First-principles data

Compound & Symmetry & Theory & Remark & Result \\
\hline
LiAg2 & P-62m & MACE-MPA-0 (machine-learned potential) & - & unit-cell volume 152.0 Å³; number of formula units Z 3 \\
ZrAg2Sn & Fm-3m & MACE-MPA-0 (machine-learned potential) & - & unit-cell volume (16 atoms) 320.4 Å³ \\
L12 LaPd3 & - & GGA-PBE & - & unit-cell volume 75.72 Å³; number of formula units Z 1; volume per atom 18.93 Å³ \\
K3AgBr4 & Pm-3m & optB86b-vdW & - & unit-cell volume (8 atoms) 254.6 Å³ \\
BiNbSiO6 & P312 & r²SCAN+rVV10 & - & unit-cell volume (9 atoms) 108.1 Å³ \\
TaIr2B4 & Immm & HSE & - & unit-cell volume 134.5 Å³; number of formula units Z 2 \\
InVO4 & P21/m & r²SCAN & - & unit-cell volume 125.3 Å³; number of formula units Z 2 \\
TiPt4SSe9 & P3m1 & GFN1-xTB (tight binding) & doubtful: it relaxed to a cell whose proportions differ from the given one's by over 8% & unit-cell volume (Z = 1) 274.2 Å³ \\
Cu3O4 & P2_1/c & r²SCAN & - & unit-cell volume (Z = 2) 141.8 Å³ \\
3R β-CuCNS & - & GGA-PBEsol & - & unit-cell volume (hexagonal axes, 12 atoms) 199.7 Å³; volume per atom 16.64 Å³ \\
CdHg2Zn3Se3Te3 & P31m & Stillinger-Weber (force field) & - & unit-cell volume (Z = 1) 332.9 Å³ \\
Sc2Pd2Sn & P4/mbm & GGA-PBEsol & - & unit-cell volume 184.7 Å³; number of atoms in the cell 10 \\
HfSnS4 & P2/m & PBE+D3(BJ) & - & unit-cell volume (6 atoms) 133.2 Å³ \\
Ni2CuIn3 & Cmmm & LDA & - & unit-cell volume 200.4 Å³; number of formula units Z 2 \\
Ag5PdSn2 & Pmm2 & r²SCAN & - & unit-cell volume (Z = 1) 146.1 Å³ \\
ZrRuSi & P-62m & GGA-PBE & - & unit-cell volume 145.2 Å³; number of atoms in the cell 9 \\